Compound & Space group & Method & Calculated E$_g$ [eV] \\
\hline
SbAlCl$_6$ & C2/m & HSE06+D3 & 4.56 \\
YSc$_{24}$In$_7$S$_{48}$ & R3 & r2SCANh & 2.38 \\
Zr$_6$CI$_{12}$ & R$\bar{3}$ & r2SCAN & 0.34 \\
MnHf(AsO$_4$)$_2$ & I$\bar{4}$m2 & HSE06 & 4.12 \\